Computed values

Formula  Space group  Theory  Result
trigonal ZnSnN2  No. 156  DFT-r2SCAN  volume per atom 12.2 Å³/atom
cubic Co4Be3Ge  No. 229  DFT-r2SCAN  enthalpy of formation -0.18 eV atom⁻¹